compound  symmetry  case  method  cleavage energy [J m⁻²]
PbClI  P3m1  two-dimensional crystal, layer count 4  rev-vdW-DF2  0.19